Q: What does r2SCAN + spin-orbit coupling give for C13H17BrO3 (P21)?
A: The magnitude of the valence-band spin splitting is 0.00 meV and the spin-splitting energy ΔE (CB) is 1 meV.

Task: estimate the r2SCAN result for tetragonal Ce1 Li1 O1 P1 (P4/nmm, no. 129).
Answer: average electron effective mass 17.00 m_0